DFT results

## Li2Mo2O7 in C2/m
r²SCAN results
formation enthalpy: -2.2 eV/atom